Calculated properties

- Al₂LuPt₂ [No. 129]: DFT (r2SCAN) density 11.59 g/cm³, energy above competing phases 57 meV/atom, cohesive energy 5.73 eV/atom, states at Fermi level 0.50 per eV per atom
- LiY₂Zn₂ [No. 127]: DFT (r2SCAN) width of the clear window above the lowest plasmon 0.00 eV, width of the hyperbolic range of photon energy 0.00 eV, chroma C* 7, lightness L* 78, redness a* -2, yellowness b* -6
- MnNbSi [No. 189]: DFT (r2SCAN) formation energy -0.6 eV per atom
- F₃LiZn [No. 221]: HSE06@PBE calculated smallest direct gap 7.638 eV
- CuB2PS2 [I-4m2]: r2SCANh net magnetic moment 0.0 μB per atom
- Ta4CN3 [R3m]: DFT (r2SCAN) volume 11 Å³ per atom
- Au₄Gd₃Mg [No. 229]: r2SCAN+rVV10 density 12.09 g/cm³, energy above competing phases 73 meV/atom, cohesive energy 4.47 eV/atom, states at Fermi level 0.60 per eV per atom
- AlSb (aluminum antimonide), +3% uniaxial strain along [110], other dimensions held: HSEsol calculated band gap 1.6 eV [measured: unstrained AlSb (cubic, F-43m): band gap 1.62 eV (298 K)]